Calculated properties

Task: estimate the MACE-MPA-0 (machine-learned potential) result for LaPtSi (Fdd2).
Answer: cell volume V 542.7 Å³ and number of atoms in the cell 24

Q: What does PBEsol give for Al3CoCuHf3Pd (P-6)?
A: The cell volume V is 143.2 Å³, the number of atoms in the cell is 9 and the volume per atom is 15.91 Å³.

Q: What does LDA give for AsBGaN (P3m1)?
A: The cell volume V (Z = 1) is 54.88 Å³.

Q: What does r2SCAN give for CoPdTi4 (P4/mmm)?
A: The cell volume V (6 atoms) is 91.09 Å³.

Task: estimate the PET-OMAD-S (machine-learned potential) result for C3Lu2N6 (R32).
Answer: cell volume V (hexagonal axes, Z = 3) 486.0 Å³

Q: What does PET-OMat-S (machine-learned potential) give for AlBaHfIr (F-43m)?
A: The cell volume V is 335.8 Å³ and the number of formula units Z is 4.

Task: estimate the HSEsol result for NaBeAs (P4/nmm).
Answer: cell volume V (Z = 2) 101.7 Å³

Task: estimate the AM05 result for SrZn2Sb2 (P-3m1).
Answer: cell volume V 134.0 Å³, number of atoms in the cell 5 and volume per atom 26.80 Å³

Task: estimate the r2SCAN result for B2 DyZn.
Answer: cell volume V 44.50 Å³ and number of formula units Z 1

Q: What does r2SCAN give for CdMg2O4Zn (P4/mmm)?
A: The cell volume V is 85.00 Å³ and the number of formula units Z is 1.

Task: estimate the PET-OMat-S (machine-learned potential) result for BaSrAu4 (P6/mmm).
Answer: cell volume V 167.0 Å³, number of formula units Z 1 and volume per atom 27.83 Å³

Task: estimate the LDA result for Bi2Ga4PSb (R3m).
Answer: cell volume V (hexagonal axes) 648.6 Å³, number of formula units Z 3 and volume per atom 27.02 Å³

Q: What does HSE06 give for CsNa2O4V (I-42m)?
A: The cell volume V (16 atoms) is 271.3 Å³.

Q: What does r2SCAN give for Bi3Ge3S3Se9Y (R3c)?
A: The cell volume V (hexagonal axes, 114 atoms) is 2904 Å³.

Task: estimate the r2SCAN result for rhombohedral FHoO.
Answer: cell volume V (hexagonal axes) 231.1 Å³ and number of formula units Z 6

Task: estimate the SevenNet-l3i5 (machine-learned potential) result for Al4ZrC4 (P-3m1).
Answer: cell volume V (Z = 2) 215.4 Å³